Task: estimate the a fit to the RPA's screening (on r2SCAN's bands) result for Zn8In7Al8SbO32 (C2/m).
Answer: inverse range of the dielectric screening 1.38 Å⁻¹

Task: estimate the a fit to the RPA's screening (on r2SCAN's bands) result for Be3TeSe2 (Imm2, #44).
Answer: inverse range of the dielectric screening 1.25 Å⁻¹

Q: What does a fit to the RPA's screening (on r2SCAN's bands) give for BaCl2 (I4_1/amd, #141)?
A: The inverse range of the dielectric screening is 1.16 Å⁻¹.

Q: What does a fit to the RPA's screening (on r2SCAN's bands) give for zircon-type ScVO4 (I4_1/amd, #141)?
A: The inverse range of the dielectric screening is 1.42 Å⁻¹.

Task: estimate the a fit to the RPA's screening (on r2SCAN's bands) result for SrY2Ga2O5S2 (I4/mmm, #139).
Answer: inverse range of the dielectric screening 1.42 Å⁻¹

Q: What does a fit to the RPA's screening (on r2SCAN's bands) give for diamond cubic Si?
A: The inverse range of the dielectric screening is 1.23 Å⁻¹.

Q: What does a fit to the RPA's screening (on r2SCAN's bands) give for AgMgBeAlTe4 (I-4, #82)?
A: The inverse range of the dielectric screening is 1.15 Å⁻¹.